Simulation summary

HfTiAs2 [P63mc] / r2SCAN meta-GGA / E_above_hull: 0.0 meV atom⁻¹ / cohesion energy: 5.30 eV atom⁻¹ / DOS(EF): 0.39 per eV per atom / unenhanced Sommerfeld coefficient γ: 3.72 mJ/(mol K²) / calculated density: 8.42 g/cm3 / ΔHf (incl. SOC): -1.107 eV atom⁻¹
tetragonal Y2MgIn9 [P4/mmm, No. 123] / r2SCAN meta-GGA / E_above_hull: 26 meV atom⁻¹ / cohesion energy: 2.98 eV atom⁻¹ / DOS(EF): 0.43 per eV per atom / unenhanced Sommerfeld coefficient γ: 12.1 mJ/(mol K²) / calculated density: 6.99 g/cm3
rhombohedral SrAgIn2 [R3m, No. 160] / r2SCAN meta-GGA / E_above_hull: 93 meV atom⁻¹ / cohesion energy: 2.74 eV atom⁻¹ / DOS(EF): 0.35 per eV per atom / unenhanced Sommerfeld coefficient γ: 3.32 mJ/(mol K²) / calculated density: 6.14 g/cm3
Nb2MoSb [Ama2] / r2SCAN meta-GGA / E_above_hull: 14 meV atom⁻¹ / cohesion energy: 5.52 eV atom⁻¹ / DOS(EF): 0.49 per eV per atom / unenhanced Sommerfeld coefficient γ: 4.60 mJ/(mol K²) / calculated density: 9.48 g/cm3 / ΔHf (incl. SOC): -0.260 eV atom⁻¹
monoclinic Ag4Cl3F2 [C2/c, No. 15] / r2SCAN meta-GGA / E_above_hull: 36 meV atom⁻¹ / cohesion energy: 2.74 eV atom⁻¹ / DOS(EF): 0.25 per eV per atom / unenhanced Sommerfeld coefficient γ: 5.31 mJ/(mol K²) / calculated density: 5.15 g/cm3
hexagonal YV2B6 [P6/mmm, No. 191] / r2SCAN meta-GGA / E_above_hull: 172 meV atom⁻¹ / cohesion energy: 6.23 eV atom⁻¹ / DOS(EF): 0.27 per eV per atom / unenhanced Sommerfeld coefficient γ: 5.85 mJ/(mol K²) / calculated density: 5.04 g/cm3
monoclinic Hf2V3P2 [C2/m, No. 12] / r2SCAN meta-GGA / E_above_hull: 84 meV atom⁻¹ / cohesion energy: 5.71 eV atom⁻¹ / DOS(EF): 0.43 per eV per atom / unenhanced Sommerfeld coefficient γ: 7.14 mJ/(mol K²) / calculated density: 9.02 g/cm3 / ΔHf (incl. SOC): -0.922 eV atom⁻¹
orthorhombic Co14NiPt [Amm2, No. 38] / r2SCAN meta-GGA / E_above_hull: 37 meV atom⁻¹ / cohesion energy: 4.78 eV atom⁻¹ / DOS(EF): 0.81 per eV per atom / unenhanced Sommerfeld coefficient γ: 30.6 mJ/(mol K²) / calculated density: 10.18 g/cm3 / ΔHf (incl. SOC): 0.002 eV atom⁻¹